Computed values

r2SCAN predicts that MnRh₂Bi (space group #225) has a cell volume of 266.2 Å³ and a number of atoms in the cell of 16.
PET-OMat-S (machine-learned potential) gives SiAl6 (space group C2/m) a cell volume (Z = 2) of 226.1 Å³.
MACE-MPA-0 (machine-learned potential) predicts that NiAs-type SnCu has a cell volume of 77.47 Å³ and a number of formula units Z of 2.
PET-MAD-S 1.6 (machine-learned potential) predicts that TlHgCl₃ (space group #221) has a cell volume of 144.8 Å³, a number of atoms in the cell of 5 and a volume per atom of 28.96 Å³.
PET-OMat-S (machine-learned potential) predicts that TiNbAl2 (space group P4/mmm) has a cell volume (4 atoms) of 66.41 Å³.
r2SCAN gives CdZn₂HgTe₄ (space group #82) a cell volume of 507.8 Å³ and a number of formula units Z of 2.
AM05 gives Sn2Ge3Si3 (space group Pm) a cell volume of 196.3 Å³, a number of formula units Z of 1 and a volume per atom of 24.54 Å³.
MACE-MPA-0+D3(BJ) (machine-learned potential) predicts that HfSnS₄ (space group #156) has a cell volume (Z = 1) of 131.2 Å³.
r2SCAN predicts that Ta₂Co₆B (space group #225) has a cell volume of 400.3 Å³ and a number of atoms in the cell of 36.
r2SCAN+rVV10 predicts that SrSnN₂ (space group #122) has a cell volume (Z = 4) of 267.8 Å³.
r2SCAN+rVV10 predicts that BaSr₂MgI₈ (space group #10) has a cell volume of 531.6 Å³ and a number of formula units Z of 1.
PET-OMat-S (machine-learned potential) gives KCuS (space group #62) a cell volume (12 atoms) of 359.1 Å³ and a volume per atom of 29.92 Å³.
PBE0 predicts that spinel iron chromium sulfide (space group #227) has a cell volume of 1012 Å³, a number of formula units Z of 8 and a volume per atom of 18.07 Å³.
PBEsol gives AuBr (gold monobromide) (space group #63) a cell volume of 175.0 Å³, a number of atoms in the cell of 8 and a volume per atom of 21.88 Å³.
PBE gives HfWCN (space group #160) a cell volume (hexagonal axes, Z = 3) of 134.7 Å³ and a volume per atom of 11.23 Å³.
rVV10 gives Ti₂Re₂S₃Te₅ (space group #156) a cell volume of 289.1 Å³ and a number of formula units Z of 1.
HSE06 gives alpha-bismuth tantalate a cell volume of 333.4 Å³ and a number of formula units Z of 4.
PBEsol predicts that B3AlP3As (space group Pmm2) has a cell volume (8 atoms) of 111.7 Å³.
LDA predicts that K₂TlGaSe₆ (space group #8) has a cell volume of 533.7 Å³ and a number of formula units Z of 2.
PBE predicts that Pt3NiSi4 (space group Pm) has a cell volume (8 atoms) of 116.8 Å³.
PBEsol gives Ga2AsBi (space group P-4m2) a cell volume of 108.4 Å³, a number of atoms in the cell of 4 and a volume per atom of 27.11 Å³.
PET-MAD-S 1.6 (machine-learned potential) predicts that rock-salt strontium selenide has a cell volume (Z = 4) of 246.5 Å³ and a volume per atom of 30.81 Å³.
vdW-DF-C09 predicts that CaHF (calcium hydride fluoride) (space group #59) has a cell volume of 78.76 Å³, a number of atoms in the cell of 6 and a volume per atom of 13.13 Å³.
CHGNet 0.3.0 (machine-learned potential) predicts that Li₄WO₄ (space group #87) has a cell volume of 198.3 Å³ and a number of formula units Z of 2.